Computed values

cubic Cs2CrF6 in Fm-3m by r2SCAN+U → nearest neighbours (Cr–F) 1.83 Å, nearest neighbours (Cs–F) 3.19 Å
orthorhombic LaMnS3 in Pnma by r2SCAN meta-GGA → nearest neighbours (Mn–S) 2.32 Å, nearest neighbours (La–S) 2.92 Å